Calculated properties

PdCs₂BrCl₅ (I4mm)
functional: r2SCAN+rVV10
Cs 5p PDOS per atom integrated over occupied states: 6.0
occupied Cs 5p band center relative to the valence band maximum: -5.86 eV
Pd 4d PDOS per atom integrated over occupied states: 8.3
occupied Pd 4d band center relative to the valence band maximum: -3.46 eV
Br 4p PDOS per atom integrated over occupied states: 5.4
occupied Br 4p band center relative to the valence band maximum: -1.10 eV